Simulation summary

When bulk AuSb$_{2}$ is calculated with r2SCAN, the volume change on forming from the elements is -5.36 %, the heat of formation is -17.31 kJ/mol, the energy above competing phases is -17.4 kJ/mol, the Young's modulus is 79.9 GPa, the bulk modulus is 81 GPa and the shear modulus is 30 GPa.

When Fe$_{4}$Hf$_{3}$As$_{4}$ (Pm) is calculated with r2SCAN, the energy above hull is 73 meV/atom, the cohesive energy is 5.06 eV/atom, the states at Fermi level is 0.27 per eV per atom, the unenhanced Sommerfeld coefficient is 6.9 mJ/(mol K²), the density is 9.70 g/cm³ and the formation energy with spin-orbit coupling is -0.581 eV/atom.